[hybrid DFT (HSE06)] SrAu2AgZn2 (C2/m): unit cell volume = 253.4 Å³, number of atoms in the cell = 12
[r2SCAN+rVV10] SiO2 (P21): unit cell volume (Z = 6) = 284.6 Å³